Simulation summary

r2SCAN+rVV10 and HSE06 run on CoC₆O₂N₆H₈ [No. 12] finished: wavenumber of the most intense infrared band = 3308 cm^-1, infrared intensity I_IR of the strongest IR-active phonon = 4407 km/mol, sum of infrared (IR) band intensities = 11709 km/mol, highest LO frequency of the IR-active modes = 3367 cm^-1